{"formula": "Pu2Ni17", "sg": "P63/mmc, no. 194", "xc": "DFT (r2SCAN)", "E_above_hull [meV per atom]": 32, "E_coh [eV/atom]": 4.61, "N(E_F) [per eV per atom]": 1.36, "bare electronic specific heat coefficient γ [mJ/(mol K²)]": 60.8, "ρ [g/cm³]": 10.57, "formation energy per atom including spin-orbit coupling [eV/atom]": -0.121, "experimental value": "density = 10.3 g/cm³ (Th2Ni17 type, X-ray)"}